Calculated properties

calcite-type AlBO3 (space group R-3c) was studied in r2SCAN+rVV10, where its conventional cell volume (hexagonal axes, Z = 6) equals 235.5 Å³.
ferric oxide (space group #60) was studied in DFT-PBE, where its conventional cell volume (Z = 4) equals 318.0 Å³.
NiPt2Pd (space group #123) was studied in DFT-PBEsol, where its unit cell volume (Z = 1) equals 55.25 Å³.
Within DFT-PBEsol, In2BiSb (space group #115) is found to have a unit cell volume (4 atoms) of 145.1 Å³ and a volume per atom of 36.27 Å³.